Simulation summary

[r2SCAN meta-GGA] Co1 Ni1 Pd2 [P4/mmm, tetragonal]: magnetic moment = 0.89 μB per atom
[MACE-MPA-0 (machine-learned potential)] CsMg2Cu2As3 [Pmmm], at 1.5 GPa: average volume per atom = 23.4 Å³ per atom
[r2SCAN meta-GGA] galena (lead(II) sulfide): computed E_g = 0.71 eV [experiment: band gap 0.42 eV (NaCl type, 300 K, direct)]
[r2SCAN+rVV10] Ge1 In1 Te3 [P-31m, trigonal]: mass per unit volume = 5.94 g/cm³, energy relative to competing phases = -25 meV atom⁻¹, E_coh = 3.11 eV per atom
[revM06] CsK2Br3 [Immm], at 2 GPa: computed E_g (direct) = 7.008 eV
[r2SCAN+rVV10] Ba1 S1 Se2 [Cc, monoclinic]: heat of formation = -1.11 eV per atom
[MS-PBEl] Al1 Cu6 [R-3, rhombohedral]: average DOS within approximately ±0.2 eV of the Fermi level = 0.305 states/eV per atom
[r2SCAN meta-GGA] La1 Os2 Si2 [I4/mmm, tetragonal]: mean atoms-in-molecules (AIM) charge on La = 1.61 e, mean atoms-in-molecules (AIM) charge on Os = -1.43 e, mean atoms-in-molecules (AIM) charge on Si = 0.63 e
[HSE06 hybrid DFT] monoclinic zirconium dioxide [P21/c, monoclinic], pair made of substitutional Cl on the O site and an O vacancy (remark: Cl_O–v_O(+5) may not be converged; shallow levels aren't counted): upper limit of the stable charge-state range = 5 e
[r2SCAN+rVV10] At3 H2 K3 [P-1, triclinic]: hole effective mass along a direction 21° from [110] = 1.5 m_e, hole effective mass along a direction 3° from [1−10] = 2.5 m_e, m_h* (10° from c) = 3.1 m_e
[r2SCAN+U] Cu3 O12 Sn2 Ta2 [Pn-3, cubic]: average volume per atom = 11.4 Å³ per atom
[r2SCAN meta-GGA] Al2 Mg1 O6 Si1 [P212121, orthorhombic]: heat of formation = -3.17 eV per atom
[r2SCAN+rVV10] Fm-3m silver (100) grown on Pnma calcium scandate (001) (remark: this method failed a lab check: work of separation): work of interfacial separation = 1.01 J m⁻²
[r2SCAN meta-GGA] CaCu5-type LaCu5 [P6/mmm], (10-10) surface (remark: on the LaCu side of (10−10), O next to La, H to Cu and La): kinetic barrier to dissociation of surface-bound H2O with the r2SCAN meta-GGA = 0.06 eV, H2O dissociated-state energy with the fragments next to each other (r2SCAN meta-GGA) = -3.02 eV, r²SCAN transition state energy for dissociative chemisorption of H2O = -0.831 eV
[r2SCAN meta-GGA] Nb1 Rh1 Zn1 [Imm2, orthorhombic]: unscreened plasma frequency = 5.07 eV, root-mean-square Fermi velocity = 5.37 ×10⁵ m/s, product of resistivity and mean free path = 10.7 ×10⁻¹⁶ Ω m², lowest Drude plasma frequency = 3.57 eV, maximum plasma frequency = 5.93 eV, best-axis ρλ = 7.77 ×10⁻¹⁶ Ω m²
[r2SCAN meta-GGA] Ir2O3 [R-3c]: average volume per atom = 11.0 Å³ per atom
[r2SCAN meta-GGA] C1 Mn1 Si2 W1 Y2 [Cm, monoclinic]: d ln M/d ln V = 2.43, B = 119 GPa
[r2SCAN meta-GGA] As1 Sb4 Sc5 [I4/mmm, tetragonal] (remark: metallic, and in good metals electrons carry most of the heat): ratio of bulk modulus to shear modulus = 1.68, v_l = 4.95 km s⁻¹, transverse sound velocity = 2.85 km s⁻¹, average sound velocity = 3.16 km s⁻¹, Debye temperature θ_D = 324 K, minimum lattice thermal conductivity κ_min = 0.70 W/m-K
[DFT (PBEsol)] Ag2 Cu1 Ni1 [P4/mmm, tetragonal]: Debye temperature from elastic constants = 293.8 K
[B3LYP] Ag3CuS2 [I41/amd], on the r2SCAN structure: computed E_g = 1.28 eV [experiment: band gap 1.05 eV (jalpaite, 298 K, direct)]
[r2SCAN+rVV10 with HSE06 band edges] P63/mmc Ti2GaC (10-10) on top of P-4m2 InGaSb2 (100) [zincblende (110)] (remark: this method failed a lab check: a barrier's change between two metals on one substrate): n-type Schottky barrier height = -0.21 eV, p-type Schottky barrier height = 0.32 eV
[r2SCAN meta-GGA] Al4 N3 P1 [P3m1, trigonal], at a pressure of 6 GPa: average volume per atom = 12.0 Å³ per atom
[r2SCAN with spin–orbit coupling] Ba1 Mo2 O11 Se2 [Cmc21, orthorhombic], holes (remark: The holes are so heavy that they may hop rather than move in bands, which the calculation assumes): (PF/τ)_max (300 K) = 5.8 ×10¹⁰ W/(m K² s), (PF/τ)_max (600 K) = 7.1 ×10¹⁰ W/(m K² s), (PF/τ)_max (900 K) = 6.8 ×10¹⁰ W/(m K² s)
[r2SCAN meta-GGA] S7 Tm5 [C2/m, monoclinic]: average volume per atom = 21.7 Å³ per atom
[r2SCAN+U] InCrTaO6 [P42nm]: average spin moment m_s per Cr site including the moments it induces = 2 Bohr magnetons
[r2SCAN meta-GGA] Al3 Ga2 Ti3 [Pmmm, orthorhombic]: spectral reflectance R(λ) at 450 nm = 48 %, spectral reflectance R(λ) at 550 nm = 51 %, spectral reflectance R(λ) at 633 nm = 53 %, spectral reflectance R(λ) at 650 nm = 53 %
[r2SCAN meta-GGA] ScAu4In [C2/m]: occupation n_5p per In atom = 2.4, band center ε_5p − E_F of occupied In states = -3.93 eV
[r2SCAN meta-GGA] CaF2 [Fm-3m], interstitial F next to interstitial H: metastable charge-state transition level (0/−) referenced to the VBM = 6.53 eV, metastable charge-state transition level (−/2−) referenced to the VBM = 5.03 eV
[GLLB-SC] KRbCd2Ir2Cl12 [C2], +2% uniaxial strain along [100]: computed E_g (direct) = 3.843 eV
[r2SCAN meta-GGA] As2 Ni4 Y1 [P42/mnm, tetragonal], (210) slab, spin-unpolarized: work function = 3.67 eV
[r2SCAN meta-GGA] C3 Hf2 Nb2 [C2/m, monoclinic]: CIE L* = 72, CIE 1976 a* coordinate = 3, color parameter b* = 3, C* = 4
[r2SCAN meta-GGA] Ga1 Mg14 Zn1 [P-6m2, hexagonal]: interband imaginary permittivity ε″ at 3 eV = 3.1, interband imaginary permittivity ε″ at 5 eV = 0.57